Simulation summary

Ba12Sr6Mg (R-3) by DFT-r2SCAN → 15 component of the elastic stiffness tensor in Voigt notation -0.5 GPa
La4RuSe2S (P2/m) by r2SCAN+rVV10 → 44 component of the elastic stiffness tensor in Voigt notation 36.0 GPa, 55 component of the elastic stiffness tensor in Voigt notation 46.1 GPa, 66 component of the elastic stiffness tensor in Voigt notation 28.9 GPa, 15 component of the elastic stiffness tensor in Voigt notation -19.6 GPa, 25 component of the elastic stiffness tensor in Voigt notation 11.7 GPa, 35 component of the elastic stiffness tensor in Voigt notation -8.5 GPa
La4Al6O15 (C2/c) by DFT-r2SCAN → 46 component of the elastic stiffness tensor in Voigt notation 14.4 GPa
Sc5Co2Au (I4/mcm) by DFT-r2SCAN → 11 component of the elastic stiffness tensor in Voigt notation 105 GPa, 12 component of the elastic stiffness tensor in Voigt notation 97.8 GPa, 13 component of the elastic stiffness tensor in Voigt notation 75.7 GPa, 33 component of the elastic stiffness tensor in Voigt notation 82.3 GPa, 44 component of the elastic stiffness tensor in Voigt notation 23.3 GPa, 66 component of the elastic stiffness tensor in Voigt notation 28.3 GPa